DFT results

At the HSE06 hybrid DFT level, AlFeIrMn (F-43m) (remark: other calculations of this phase find no net moment) shows a magnetic moment of 8.02 μB per formula unit. At the PBEsol+SOC level, LiNi7 (Fm-3m) shows a total spin moment of 3.74 μB/formula unit. According to DFT-LDA, Al3Co2Ni (I4/mmm) has a magnetic moment per formula unit of 0.00 μB. According to DFT-LDA, MnFeCoNi (I-4m2) (remark: another spin order may be lower) has a total magnetic moment of 3.31 μB per formula unit. At the r2SCAN+rVV10 level, O6SeSi3 (Cm) shows a net magnetic moment of 0.00 μB per formula unit. According to HSE06+D3, Sc2Se2Te (Immm) has a magnetic moment of 0.00 μB per formula unit. At the r2SCAN meta-GGA level, Fe2Ge2La (I4/mmm) shows a net magnetic moment of 5.43 μB per formula unit. At the r2SCAN meta-GGA level, FeO3Sc (Cm) shows a total magnetic moment of 0.00 μB per formula unit. At the r2SCAN+rVV10 level, NiY2GeO6 (R-3) (remark: another spin order may be lower) shows a total spin moment of 2.0 μB/formula unit. According to r2SCAN meta-GGA, Al2S2Te (I41md) has a net moment m per formula unit of 0.00 μB. According to r2SCAN+D4, monochlorosilane (Cmc21) has a net magnetic moment of 0.00 μB per formula unit. According to r2SCAN meta-GGA, Ca2FeO6Tc (P21/c) has a magnetic moment per formula unit of 3.0 μB. According to r2SCAN meta-GGA, Sc2Mo (I4/mmm) has a total magnetic moment of 0.00 μB/formula unit. According to HSE06 hybrid DFT, BaFeLaO6Sn (Pc) (remark: not the ground state) has a total magnetic moment of 5.0 μB per formula unit. At the r2SCAN+rVV10 level, AgInSiTe4 (Cmcm) shows a total spin moment of 0.00 μB/formula unit. According to DFT-LDA, AsClV (P3m1) has a magnetic moment of 0.00 μB per formula unit.